Calculated properties

Task: estimate the r2SCAN result for the In-Sn compound InSn (P2_1/m).
Answer: C44 15.9 GPa, C55 7.4 GPa, C66 12.4 GPa, C15 0.3 GPa, C25 0.2 GPa and C35 0.0 GPa

Q: What does r2SCAN give for TiMnRh2 (Fm-3m)?
A: The average QTAIM charge of Ti is 1.53 e, the average QTAIM charge of Mn is 0.72 e and the average QTAIM charge of Rh is -1.13 e.

Q: What does r2SCAN+rVV10 give for C3H12Li2N6O7S (C2/c)?
A: The main component Vzz of the EFG tensor at Li is 0.029 ×10²¹ V/m², the (Vxx − Vyy)/Vzz at the Li site is 0.51, the Li NQCC (absolute value) is 0.028 MHz, the highest Li NQR frequency is 0.015 MHz, the main component Vzz of the EFG tensor at S is -0.154 ×10²¹ V/m² and the (Vxx − Vyy)/Vzz at the S site is 0.93.

Task: estimate the r2SCAN+rVV10 result for the potassium mercury aluminum sulfide KHg2AlS4 (I222).
Answer: main component Vzz of the EFG tensor at K 0.66 ×10²¹ V/m², (Vxx − Vyy)/Vzz at the K site 0.12, K NQCC (absolute value) 0.958 MHz, highest K NQR frequency 0.480 MHz, main component Vzz of the EFG tensor at Al 0.173 ×10²¹ V/m² and (Vxx − Vyy)/Vzz at the Al site 0.15

Q: What does HSE06 with spin-orbit coupling where it matters, over all directions give for cubic spinel zinc indate?
A: The me* is 0.24 m_e.

Q: What does PBEsol give for gamma2-Mn5Al8 (R3m)?
A: The density of states within about 0.4 eV of the Fermi energy is 0.689 states/eV per atom, the spin polarization near the Fermi level is -9.83 % and the maximum spin magnetic moment on a single atom is 0.862 μB.

Task: estimate the r2SCAN result for a (100)-oriented surface of strontium dialuminate (C2/c).
Answer: surface IP 5.47 eV

Q: What does r2SCAN+rVV10 give for the thallium silver gallium chloride TlAgGa2Cl8 (R-3)?
A: The calculated band-gap energy is 3.80 eV.

Task: estimate the r2SCAN+rVV10 result for glassy silicon-carbon-hydrogen (31 at.% Si, 43 at.% C and 26 at.% H, 1.889 g/cc) (remark: a learned potential made the glass).
Answer: harmonic vibrational heat capacity per unit mass at 500 K 1.22 kJ/(kg K) and harmonic vibrational heat capacity per unit mass at 600 K 1.32 kJ/(kg K)

Task: estimate the vdW-DF-cx result for MnPtAl (P63/mmc).
Answer: density of states within about 0.2 eV of the Fermi energy 0.605 states/eV per atom, spin polarization near the Fermi level -38.47 % and maximum spin magnetic moment on a single atom 3.348 μB

Task: estimate the r2SCAN result for Fe5Si (P-62m) (on the lattice of Ni5Si).
Answer: net spin moment 1.98 μB/atom

Task: estimate the PBEsol result for the Ir-Pd-Ga compound Ir2PdGa (P4/mmm) (on the lattice of Ir2NiGa).
Answer: lowest zone-center optical phonon frequency (negative if imaginary) 39.26 cm^-1